Calculated properties

r²SCAN gives HfMoNbZn (No. 99) a Fermi-level DOS including spin-orbit effects of 0.74 per eV per atom.

r²SCAN predicts that CeAgSn (P63mc) has a Fermi-level DOS including spin-orbit effects of 0.04 per eV per atom.

r²SCAN gives Ir<sub>4</sub>La<sub>3</sub>P<sub>4</sub> (No. 71) a Fermi-level DOS including spin-orbit effects of 0.31 per eV per atom and a spin-orbit-corrected cohesive energy E<sub>coh</sub> of 5.83 eV/atom.

r²SCAN gives CaNi<sub>2</sub>Sn (No. 51) a Fermi-level DOS including spin-orbit effects of 0.78 per eV per atom.

r2SCAN+rVV10 predicts that S<sub>8</sub>Tl<sub>3</sub>U<sub>3</sub>Zr (No. 166) has a Fermi-level DOS including spin-orbit effects of 0.50 per eV per atom.

r²SCAN predicts that Al<sub>3</sub>CoSn<sub>2</sub>Zr<sub>3</sub> (No. 189) has a Fermi-level DOS including spin-orbit effects of 0.34 per eV per atom.

r²SCAN gives CoHf3Se6 (R-3) a Fermi-level DOS including spin-orbit effects of 0.35 per eV per atom.

r²SCAN predicts that HfNiSc<sub>2</sub> (No. 63) has a Fermi-level DOS including spin-orbit effects of 1.02 per eV per atom and a spin-orbit-corrected cohesive energy E<sub>coh</sub> of 4.87 eV/atom.

r²SCAN predicts that LuO<sub>6</sub>Ra<sub>2</sub>Re (No. 225) has a Fermi-level DOS including spin-orbit effects of 0.34 per eV per atom.

r²SCAN predicts that Al<sub>3</sub>SnSr<sub>4</sub> (No. 25) has a Fermi-level DOS including spin-orbit effects of 0.59 per eV per atom.

r²SCAN gives Hf2NbMn (P4/mmm) a Fermi-level DOS including spin-orbit effects of 1.14 per eV per atom and a spin-orbit-corrected cohesive energy E<sub>coh</sub> of 5.38 eV/atom.

r²SCAN predicts that BGeIr<sub>3</sub> (No. 11) has a Fermi-level DOS including spin-orbit effects of 0.37 per eV per atom.

r²SCAN gives Au<sub>2</sub>CuV (No. 123) a Fermi-level DOS including spin-orbit effects of 0.37 per eV per atom.

r²SCAN predicts that Ir<sub>5</sub>Sc<sub>6</sub> (No. 71) has a Fermi-level DOS including spin-orbit effects of 0.41 per eV per atom and a spin-orbit-corrected cohesive energy E<sub>coh</sub> of 6.12 eV/atom.

r²SCAN gives Heusler HfPd<sub>2</sub>Sn a Fermi-level DOS including spin-orbit effects of 0.38 per eV per atom.

r²SCAN predicts that IrLaZn<sub>11</sub> (No. 12) has a Fermi-level DOS including spin-orbit effects of 0.30 per eV per atom and a spin-orbit-corrected cohesive energy E<sub>coh</sub> of 2.30 eV/atom.

r2SCAN+rVV10 gives Sb<sub>2</sub>SnSr<sub>2</sub> (No. 127) a Fermi-level DOS including spin-orbit effects of 0.49 per eV per atom.

r²SCAN gives CaCu5-type Ni<sub>5</sub>Yb a Fermi-level DOS including spin-orbit effects of 1.94 per eV per atom.

r²SCAN predicts that Mg3Hf2 (R-3m) has a Fermi-level DOS including spin-orbit effects of 0.41 per eV per atom and a spin-orbit-corrected cohesive energy E<sub>coh</sub> of 3.40 eV/atom.

r2SCAN+rVV10 predicts that Ba<sub>2</sub>GeSnTe<sub>5</sub> (No. 36) has a Fermi-level DOS including spin-orbit effects of 0.17 per eV per atom.

r²SCAN gives Ca4Au2N (I4/mmm) a Fermi-level DOS including spin-orbit effects of 0.33 per eV per atom.

r²SCAN predicts that MgTaZr<sub>2</sub> (No. 47) has a Fermi-level DOS including spin-orbit effects of 1.17 per eV per atom and a spin-orbit-corrected cohesive energy E<sub>coh</sub> of 5.00 eV/atom.

r²SCAN predicts that As<sub>4</sub>AuIr<sub>3</sub>La<sub>2</sub> (No. 115) has a Fermi-level DOS including spin-orbit effects of 0.46 per eV per atom.

r²SCAN predicts that In<sub>3</sub>Mg<sub>12</sub>Sn (No. 123) has a Fermi-level DOS including spin-orbit effects of 0.38 per eV per atom.